Computed values

- intermetallic Ca3Pb (Pm-3m, no. 221): r2SCAN conventional cell volume 128.5 Å³, number of formula units Z 1
- chromium vanadium nitride (Cr2V4N7) (P-6m2, no. 187): r2SCAN conventional cell volume 107.6 Å³, number of formula units Z 1
- TaNbCo3Cu (R3m): HSE06 conventional cell volume (hexagonal axes, 18 atoms) 226.8 Å³, volume per atom 12.60 Å³
- H (I4/mmm, no. 139): r²SCAN+D3(BJ) (remark: doubtful: two programs disagree under rVV10) conventional cell volume (4 atoms) 51.56 Å³
- rock-salt GeSe: MS2 conventional cell volume (8 atoms) 172.9 Å³
- SrMg3O4 (Pm-3m): rigid-ion Morse (force field) conventional cell volume 95.82 Å³, number of atoms in the cell 8, volume per atom 11.98 Å³
- InSbSe2Te (R3m): SevenNet-l3i5+D3(BJ) (machine-learned potential) conventional cell volume (hexagonal axes, 15 atoms) 404.7 Å³
- Fe2GeO7Ra2 (P21, no. 4): r²SCAN+U conventional cell volume (24 atoms) 411.6 Å³, volume per atom 17.15 Å³
- LaMnGe2 (Cmcm): r2SCAN conventional cell volume 340.2 Å³, number of formula units Z 4
- NaLi3Ga4Te8 (P-4): HSE06 conventional cell volume 500.8 Å³, number of atoms in the cell 16
- cesium cadmium scandium sulfide (CsCd3ScS5) (R3m, no. 160): r2SCAN conventional cell volume (hexagonal axes) 772.2 Å³, number of formula units Z 3
- AlB2-type B2Ti (P6/mmm, no. 191): PBEsol conventional cell volume (3 atoms) 25.15 Å³
- monoclinic Nd2O7Ti2 (P21, no. 4): r²SCAN0 conventional cell volume 536.8 Å³, number of formula units Z 4
- GeSc2Se2Te2 (R3m): PBEsol conventional cell volume (hexagonal axes) 566.5 Å³, number of formula units Z 3, volume per atom 26.98 Å³
- GeSiSn (C2/m, no. 12): PET-OMat-S (machine-learned potential) conventional cell volume 314.9 Å³, number of formula units Z 4, volume per atom 26.24 Å³
- strontium lanthanum oxide (SrLa2O4) (Pnma, no. 62): r2SCAN conventional cell volume (Z = 4) 466.2 Å³, volume per atom 16.65 Å³